[r²SCAN] V8AlGe2 in C2/m: electrons per atom (filled shells, V 3d) = 4.0, band centre from the Fermi level (filled shells, V 3d) = -1.64 eV, electrons per atom (filled shells, Al 3p) = 2.5, band centre from the Fermi level (filled shells, Al 3p) = -2.93 eV, electrons per atom (filled shells, Ge 4s) = 1.4, band centre from the Fermi level (filled shells, Ge 4s) = -9.67 eV
[r2SCAN+rVV10] MnGeSe3 in R-3, no. 148, T = 300 K: frequency below which heat is carried (50%) = 47 cm-1, frequency below which heat is carried (90%) = 78 cm-1
[r2SCAN+rVV10] MgO2H2(0001)/MgCl2(0001): work of separation = 0.190 J/m², shortest distance across = 2.41 Å, interface dipole = 0.0332 eV
[r2SCAN+U] WVCa2O6 in P2_1/c, no. 14 (remark: without LO-TO splitting): highest zone-center phonon = 741 cm-1
[r²SCAN] Ga2Eu3P4 in C2/c, no. 15: nearest neighbours (Ga–P) = 2.37 Å, nearest neighbours (Eu–P) = 2.90 Å
[r2SCAN+rVV10] NbF5 in Pmc2_1, no. 26: vibrational free energy (50 K) = 56 meV/atom, vibrational free energy (100 K) = 52 meV/atom, vibrational free energy (200 K) = 35 meV/atom, vibrational free energy (298 K) = 10 meV/atom, vibrational free energy (600 K) = -103 meV/atom, vibrational free energy (1000 K) = -310 meV/atom
[PET-OMat-S (machine-learned potential)] Fe7Si in I4/mmm: elastic constant C44 = 125.1 GPa, Poisson's ratio (Hill average) = 0.274, longitudinal speed of sound in a polycrystal = 5.863 km/s, transverse speed of sound in a polycrystal = 3.271 km/s, elastic Debye temperature = 484.2 K
[AM05] Pt3V2 in Immm, no. 71, +3% equibiaxial strain in (100): density of states within about 0.2 eV of the Fermi level = 0.859 states/eV per atom
[HSE06+SOC] Cu2Y2O2SeS in P4mm, no. 99, holes: highest power factor over relaxation time (300 K) = 13 ×10¹⁰ W/(m K² s), highest power factor over relaxation time (600 K) = 34 ×10¹⁰ W/(m K² s), highest power factor over relaxation time (900 K) = 51 ×10¹⁰ W/(m K² s)
[r2SCAN+rVV10] ZnCrTiSe3S in Imm2: largest atomic moment = 2.79 μB, magnetisation = 0.00 T, lead of parallel spins over the best other order = -24 meV per magnetic atom
[r²SCAN] MoSn2O6 in P2_1/c, no. 14, (10-1) facet: surface energy = 0.5 J/m2
[r²SCAN] Ir3ZrGe2Si2 in Pm, no. 6: density of states within about 0.2 eV of the Fermi level = 0.412 states/eV per atom
[r2SCAN+U] ganomalite (MnPb9Ca5Si9O33): calculated least direct gap = 2.69 eV, calculated band gap with spin-orbit coupling = 2.56 eV
[r2SCAN+rVV10] Fe(C3H6O)2(SCN)2 in P-1, no. 2: magnetic moment = 0.1 μB/atom
[r²SCAN] Rh4ZnB3 in Pmmm: formation energy = -0.4 eV/atom
[r²SCAN] Ga4In3AuBa2 in P-4m2, no. 115: plasma frequency = 4.37 eV, rms Fermi velocity = 7.26 ×10⁵ m/s, resistivity times mean free path = 19.9 ×10⁻¹⁶ Ω m², lowest plasma frequency = 2.91 eV, highest plasma frequency = 4.93 eV, resistivity times mean free path along best axis = 15.5 ×10⁻¹⁶ Ω m²
[r2SCAN+rVV10] HgGaSeCl in P3m1: mean Bader basin volume (Hg) = 37.2 Å³, mean Bader basin volume (Ga) = 13.2 Å³, mean Bader basin volume (Se) = 29.9 Å³, mean Bader basin volume (Cl) = 30.5 Å³
[r2SCAN+U] ScNiAg2F7 in Imm2, no. 44: formation energy = -2.6 eV/atom
[r2SCAN+SOC] MgBaRb2F6 in P2_1/c, no. 14: valence spin splitting = 0.00 meV, valence spin splitting coefficient α = 0.00 eV Å, conduction spin splitting = 0.00 meV, conduction spin splitting coefficient α = 0.00 eV Å
[r2SCAN+rVV10] glassy CaBAlOx (Ca:B:Al = 36:35:29) (remark: a learned potential made the glass): density = 2.72 g/cm³
[GGA-PBEsol] Zn2MgO3 in I4/mmm, no. 139: lowest optical phonon at the zone centre (negative if imaginary) = 124.2 cm⁻¹, mean lattice thermal conductivity at 300 K = 12.55 W/(m K), lattice thermal conductivity across the c axis at 300 K = 13.73 W/(m K), mean lattice thermal conductivity at 300 K with a single isotope of each element = 12.72 W/(m K)
[r²SCAN] CuAgLa2O2Se2 in P-4m2, no. 115: energy above hull = 29 meV/atom, cohesive energy = 5.36 eV/atom, density = 6.92 g/cm³
[r²SCAN] V4Li3NaO12 in C2, no. 5: energy above hull = 9 meV/atom, cohesive energy = 5.45 eV/atom, density = 2.95 g/cm³
[r²SCAN] Zr2Cu2GeSiP2 in P-4m2: plasma frequency = 3.14 eV, rms Fermi velocity = 6.87 ×10⁵ m/s, resistivity times mean free path = 35.6 ×10⁻¹⁶ Ω m², lowest plasma frequency = 2.05 eV, highest plasma frequency = 3.56 eV, resistivity times mean free path along best axis = 29.0 ×10⁻¹⁶ Ω m²